K2CaMgSb2 (space group P-4m2, #115) (at 600 K) was studied in r2SCAN+rVV10, where its median free path (heat carriers) equals 11 nm, its median speed (heat carriers) equals 2.0 km/s and its median lifetime (heat carriers) equals 5.2 ps.
Within DFT (r2SCAN), LaPtCu4 (space group F-43m, #216) is found to have a mean Bader basin volume (La) of 18.3 Å³, a mean Bader basin volume (Pt) of 22.1 Å³ and a mean Bader basin volume (Cu) of 12.9 Å³.
Cu2SnTe3 (space group Imm2, #44) (+1% biaxial strain in the (010) plane) was studied in optB88-vdW, where its volume equals 30.9 Å³ per atom.
119Sn Mössbauer spectroscopy of Sn3Sb4 (space group R-3m, #166) was studied in r2SCAN+rVV10, where its mean isomer shift against CaSnO3 or SnO2 equals 2.75 mm/s.
Within r2SCAN with HSE06 band edges, a S_N center in magnesium cyanamide (MgCN2) (space group R-3m, #166) (in the growth that favours it most) is found to have a formation energy with Fermi level in mid gap of 4.51 eV.
Te2Se (space group P63mc, #186) was studied in HSE06 with spin–orbit coupling, where its undoped conductivity over relaxation time (300 K) equals 0.00083 ×10¹⁸ per Ω m s, its undoped conductivity over relaxation time (600 K) equals 0.14 ×10¹⁸ per Ω m s and its undoped conductivity over relaxation time (900 K) equals 0.93 ×10¹⁸ per Ω m s.
dicesium trisulfide (Cs2S3) (space group Cmc21, #36) (at 300 K) was studied in r2SCAN+rVV10, where its lattice thermal conductivity within one 100 nm grain (a) equals 0.57 W/(m K), its lattice thermal conductivity within one 100 nm grain (b) equals 0.67 W/(m K) and its lattice thermal conductivity within one 100 nm grain (c) equals 0.45 W/(m K).
Within r2SCAN+rVV10 with HSE06 band edges, a V_Zn center in ordered Hg0.5Zn0.5Se (space group I-42d, #122) (in the growth that favours it most) is found to have a formation energy with Fermi level in mid gap of 1.23 eV.
Within DFT (r2SCAN), ScHfFe2Al4 (space group Pm, #6) is found to have a states at Fermi level with spin-orbit coupling of 0.51 per eV per atom and a cohesive energy with spin-orbit coupling of 4.53 eV/atom.
Within r2SCAN+D3(BJ), TlIn3H4S4 (space group P1, #1) is found to have a lattice constant a of 3.897 Å, a lattice constant b of 6.751 Å, a density of 4.170 g/cm³ and a mean distance to the nearest neighbour of 1.925 Å.
Within r2SCAN+rVV10, cubic HgF2(110) on cubic GaP(110) is found to have a work of separation of 2.05 J/m² and a shortest distance across of 1.84 Å.
Within r2SCAN+rVV10 with HSE06 band edges, a Te_Cd center in ordered Mg0.2Cd0.8Te (space group I-4m2, #119) (site 4e at 0 0 0.4, in the growth that favours it most) (remark: further charges may be stable) is found to have a formation energy with Fermi level at valence band top (charge +2) of 0.94 eV, a formation energy with Fermi level at valence band top (charge +1) of 1.13 eV, a formation energy with Fermi level at valence band top (charge 0) of 1.62 eV, a formation energy with Fermi level at valence band top (charge -1) of 3.06 eV and a formation energy with Fermi level at valence band top (charge -2) of 4.35 eV.